Simulation summary

MgGeSi₂O₇ (C2, monoclinic) by DFT (PBEsol) -> unit-cell volume 229.2 Å³, number of atoms in the cell 22, volume per atom 10.42 Å³
VAg₃O₄ (P1̄, triclinic) by DFT (r2SCAN) -> unit-cell volume 231.3 Å³, number of atoms in the cell 16
NbMo2 (Fmmm) by PET-OMAD-S (machine-learned potential) -> unit-cell volume 191.7 Å³, number of atoms in the cell 12
SnGe (F-43m) by DFT (PBE) -> unit-cell volume (8 atoms) 240.8 Å³, volume per atom 30.10 Å³
Mg2TiPd3 (P4/mmm) by DFT (r2SCAN) -> unit-cell volume 95.46 Å³, number of atoms in the cell 6, volume per atom 15.91 Å³
TiVGe (I4/mmm) by AM05 -> unit-cell volume 175.4 Å³, number of atoms in the cell 12, volume per atom 14.62 Å³
InLiRb₂F₆ (Fm3̄m, cubic) by DFT-LDA -> unit-cell volume 548.0 Å³, number of atoms in the cell 40
ordered Ru₂Ge₀.₅Si₀.₅ (P4/mmm, tetragonal) by r²SCAN-L -> unit-cell volume 91.96 Å³, number of atoms in the cell 6, volume per atom 15.33 Å³
Nb₆Si₂CN₃ (Amm2, orthorhombic) by DFT (r2SCAN) -> unit-cell volume (24 atoms) 314.0 Å³
GaAu₄Ca₂Ge₃ (P4̄m2, tetragonal) by DFT (r2SCAN) -> unit-cell volume 203.7 Å³, number of atoms in the cell 10, volume per atom 20.37 Å³
Sr2Bi (I4/mmm) by PBE+D4 -> unit-cell volume (12 atoms) 465.2 Å³, volume per atom 38.77 Å³
NiPtSi₂ (Pmc2₁, orthorhombic) by r²SCAN+rVV10 -> unit-cell volume (8 atoms) 106.8 Å³
AlHf₆As₂ (P6̄2m, hexagonal) by HISS -> unit-cell volume (Z = 1) 174.8 Å³
Al₃Ga₂In₂P₇ (I4̄m2, tetragonal) by DFT (PBEsol) -> unit-cell volume (28 atoms) 606.2 Å³
Ta₂Hf₂CN₃ (P3̄m1, trigonal) by PET-OMat-S (machine-learned potential) -> unit-cell volume 90.30 Å³, number of atoms in the cell 8
SnTi₂PbO₆ (P4/mmm, tetragonal) by DFT (PBE) -> unit-cell volume (10 atoms) 124.0 Å³
W₂CSi (Pmm2, orthorhombic) by WC -> unit-cell volume (4 atoms) 52.11 Å³
MgCN2 (R-3m) by PET-OMat-S (machine-learned potential) -> unit-cell volume (hexagonal axes, Z = 3) 134.4 Å³
GaAl6P7 (I-4m2) by r²SCAN+rVV10 -> unit-cell volume 571.3 Å³, number of atoms in the cell 28, volume per atom 20.41 Å³
jeppeite (Ti₆K₂O₁₃) by DFT (PBEsol) -> unit-cell volume (42 atoms) 527.9 Å³
MgAg2GeS4 (I-4) by DFT (r2SCAN) -> unit-cell volume (16 atoms) 357.9 Å³, volume per atom 22.37 Å³
TiLa₂MgO₆ (C2/m, monoclinic) by hybrid DFT (HSE06) -> unit-cell volume 241.3 Å³, number of atoms in the cell 20
ScInSnAl (Pmmm) by hybrid DFT (HSE06) -> unit-cell volume 85.67 Å³, number of atoms in the cell 4, volume per atom 21.42 Å³
delta′-Ti₂N by SevenNet-l3i5 (machine-learned potential) -> unit-cell volume (Z = 4) 153.1 Å³